Calculated properties

CaRhSi3 (I4mm)
functional: r2SCAN
ρ_calc: 4.41 g/cc
decomposition energy (negative if stable): 12 meV per atom
atomisation energy per atom: 4.95 eV/atom
electronic density of states at the Fermi level N(EF): 0.37 per eV per atom

Rb2CdGeBr6 (R-3)
functional: r²SCAN+rVV10
cell volume per atom: 32.2 Å³/atom

NiAs-type MnSe (P63/mmc)
functional: r2SCAN
antiferromagnetic-to-paramagnetic transition temperature: 454 K
magnetic ordering temperature in the mean-field approximation: 596 K
Curie-Weiss temperature θCW: -718 K
bandwidth of the spin-wave dispersion: 67 meV
speed of the fastest magnons: 31 km/s
velocity of the slowest spin waves: 20 km/s
measured: MnSe (NaCl type, Fm-3m): Néel temperature 150 K (approximate value); MnSe (α, Fm-3m): Curie-Weiss temperature -361 K (magnetic susceptibility)

Mg3Au2Zn (Cmmm)
functional: r2SCAN
second-order elastic constant C44: 61.0 GPa
second-order elastic constant C55: 60.8 GPa
second-order elastic constant C66: 11.2 GPa